Crystal  Theory  Remark  Result
melt-quenched amorphous HfYOx (Hf:Y = 94:6)  r²SCAN+rVV10  a learned potential made the glass  mean Born charge (Hf) 4.96 e; mean Born charge (O) -2.49 e; mean Born charge (Y) 3.95 e
melt-quenched amorphous Hf-doped ZrO2 (15 cation % Hf)  r²SCAN+rVV10  a learned potential made the glass  mean Born charge (Hf) 5.11 e; mean Born charge (O) -2.59 e; mean Born charge (Zr) 5.18 e
melt-quenched amorphous Bi0.64Ba0.36Ox  r²SCAN+rVV10  a learned potential made the glass  mean Born charge (Ba) 2.79 e; mean Born charge (Bi) 3.34 e; mean Born charge (O) -2.37 e
amorphous Si20Ge14Se50S16  r²SCAN+rVV10  a learned potential made the glass  mean Born charge (Ge) 2.26 e; mean Born charge (S) -1.40 e; mean Born charge (Se) -1.10 e; mean Born charge (Si) 2.30 e
melt-quenched amorphous Ge–S (35 at.% Ge and 65 at.% S)  r²SCAN+rVV10  a learned potential made the glass  mean Born charge (Ge) 2.50 e; mean Born charge (S) -1.35 e
melt-quenched amorphous AlTiOx (Al:Ti = 87:13)  r²SCAN+rVV10  a learned potential made the glass  mean Born charge (Al) 2.85 e; mean Born charge (O) -1.93 e; mean Born charge (Ti) 4.14 e
melt-quenched amorphous HfLuOx (Hf:Lu = 83:17)  r²SCAN+rVV10  a learned potential made the glass  mean Born charge (Hf) 4.91 e; mean Born charge (Lu) 3.83 e; mean Born charge (O) -2.47 e
melt-quenched amorphous Nb0.35Ta0.24Ti0.16Te0.25Ox  r²SCAN+rVV10  a learned potential made the glass  mean Born charge (Nb) 6.26 e; mean Born charge (O) -2.46 e; mean Born charge (Ta) 6.49 e; mean Born charge (Te) 4.29 e; mean Born charge (Ti) 5.03 e